{"formula": "In3AlN4", "sg": "Cm", "xc": "r2SCAN", "volume of the conventional unit cell [Å³]": 227.2, "number of formula units Z": 2}
{"formula": "Ba2SrPbTe4", "sg": "P2/m", "xc": "PET-OMat-S (machine-learned potential)", "volume of the conventional unit cell [Å³]": 325.0, "number of formula units Z": 1, "volume per atom [Å³]": 40.62}
{"formula": "Ca2Te2O7", "sg": "Fd-3m", "xc": "r2SCAN", "volume of the conventional unit cell (Z = 8) [Å³]": 1200}
{"formula": "ZrMoN2", "sg": "P-3m1", "xc": "r2SCAN", "volume of the conventional unit cell [Å³]": 44.32, "number of atoms in the cell": 4, "volume per atom [Å³]": 11.08}
{"formula": "Sc8As4S3", "sg": "C2/m", "xc": "r2SCAN", "volume of the conventional unit cell (30 atoms) [Å³]": 604.5}
{"formula": "ZnSrTeO5", "sg": "C2/c", "xc": "r2SCAN", "volume of the conventional unit cell [Å³]": 433.9, "number of atoms in the cell": 32, "volume per atom [Å³]": 13.56}
{"formula": "Tl2ThSnS4", "sg": "P2/m", "xc": "HISS+SOC", "volume of the conventional unit cell [Å³]": 223.5, "number of formula units Z": 1}
{"formula": "cubic mercury(II) telluride", "sg": "F-43m", "xc": "PBEsol", "volume of the conventional unit cell (8 atoms) [Å³]": 275.8, "volume per atom [Å³]": 34.48}
{"formula": "NiPtV", "sg": "Imm2", "xc": "PET-OMat-S (machine-learned potential)", "volume of the conventional unit cell (Z = 2) [Å³]": 78.58}
{"formula": "MoMn2Ba3O9", "sg": "P6_3/mmc", "xc": "PBE+U", "volume of the conventional unit cell [Å³]": 417.0, "number of atoms in the cell": 30, "volume per atom [Å³]": 13.90}
{"formula": "YCsS2", "sg": "R3m", "xc": "SevenNet-0 (machine-learned potential)", "volume of the conventional unit cell (hexagonal axes) [Å³]": 357.0, "number of atoms in the cell": 12}
{"formula": "Cu3GdBa4O9", "sg": "Pm-3n", "xc": "r2SCAN", "volume of the conventional unit cell [Å³]": 531.8, "number of atoms in the cell": 34, "volume per atom [Å³]": 15.64}
{"formula": "MgY2Ag", "sg": "P4/mmm", "xc": "PET-OMat-S (machine-learned potential)", "volume of the conventional unit cell (4 atoms) [Å³]": 102.4, "volume per atom [Å³]": 25.59}
{"formula": "Co6BSiGe", "sg": "P-6", "xc": "r2SCAN", "remark": "doubtful", "volume of the conventional unit cell (Z = 1) [Å³]": 93.54, "volume per atom [Å³]": 10.39}
{"formula": "ThCr2Si2-type Pd2BaAs2", "sg": "I4/mmm", "xc": "vdW-DF3-opt2", "volume of the conventional unit cell (Z = 2) [Å³]": 211.0}
{"formula": "zinc tin trioxide", "sg": "C2/m", "xc": "r2SCAN", "volume of the conventional unit cell [Å³]": 243.9, "number of atoms in the cell": 20, "volume per atom [Å³]": 12.20}
{"formula": "WMgS4", "sg": "P2/c", "xc": "PBEsol", "volume of the conventional unit cell [Å³]": 240.0, "number of formula units Z": 2}
{"formula": "IrLi2P", "sg": "P6_3/mmc", "xc": "r2SCAN", "volume of the conventional unit cell [Å³]": 112.8, "number of formula units Z": 2, "volume per atom [Å³]": 14.10}
{"formula": "Ru2EuSi2", "sg": "I4/mmm", "xc": "r2SCAN", "volume of the conventional unit cell [Å³]": 173.9, "number of formula units Z": 2}
{"formula": "cubic potassium chlorostannate", "xc": "PBEsol", "volume of the conventional unit cell [Å³]": 984.3, "number of atoms in the cell": 36, "volume per atom [Å³]": 27.34}
{"formula": "Pd3Mn13Ba8O40", "sg": "P-1", "xc": "r²SCAN+U", "volume of the conventional unit cell [Å³]": 837.1, "number of formula units Z": 1, "volume per atom [Å³]": 13.08}
{"formula": "NaLi2AlAs2", "sg": "I-42d", "xc": "r2SCAN", "volume of the conventional unit cell (24 atoms) [Å³]": 474.5}
{"formula": "hexagonal Ge2Bi2Te5", "sg": "P-3m1", "xc": "rev-vdW-DF2", "volume of the conventional unit cell (Z = 1) [Å³]": 281.2}
{"formula": "InTlS", "sg": "P3m1", "xc": "PET-MAD-S 1.6 (machine-learned potential)", "volume of the conventional unit cell [Å³]": 82.81, "number of formula units Z": 1}
{"formula": "fluorite-type LaH2", "sg": "Fm-3m", "xc": "r2SCAN", "volume of the conventional unit cell [Å³]": 181.9, "number of formula units Z": 4}
{"formula": "Pb7GdTh8Cl48", "sg": "P-3", "xc": "r²SCAN+rVV10", "volume of the conventional unit cell [Å³]": 1985, "number of formula units Z": 1}
{"formula": "CeB4", "sg": "P4/mbm", "xc": "optB86b-vdW", "volume of the conventional unit cell [Å³]": 209.2, "number of formula units Z": 4, "volume per atom [Å³]": 10.46}
{"formula": "InAg2Ca", "sg": "Fm-3m", "xc": "r2SCAN", "volume of the conventional unit cell (Z = 4) [Å³]": 343.4}
{"formula": "AlPd2Y", "sg": "P6_3/mmc", "xc": "HSE03", "volume of the conventional unit cell (Z = 2) [Å³]": 150.3}
{"formula": "CuInSn", "sg": "Ima2", "xc": "r2SCAN", "volume of the conventional unit cell (Z = 4) [Å³]": 240.4}
{"formula": "GeSi2O6", "sg": "Cm", "xc": "r2SCAN", "volume of the conventional unit cell [Å³]": 682.6, "number of atoms in the cell": 36}
{"formula": "AlCoK2F7", "sg": "Imma", "xc": "PBE+U", "volume of the conventional unit cell [Å³]": 625.7, "number of formula units Z": 4}